Task: estimate the r2SCAN result for NaZnGa (Cmcm).
Answer: unit cell volume 445.0 Å³ and number of atoms in the cell 24

Task: estimate the r2SCAN result for tetragonal Li2Pd2Tm (I4/mmm).
Answer: conventional cell volume (10 atoms) 170.2 Å³

Task: estimate the r2SCAN result for monoclinic Ba2BiO6Pb (C2/m).
Answer: volume of the unit cell (20 atoms) 324.7 Å³

Task: estimate the HSEsol result for tetragonal AgY5 (P4/mmm).
Answer: conventional cell volume 177.7 Å³ and number of formula units Z 1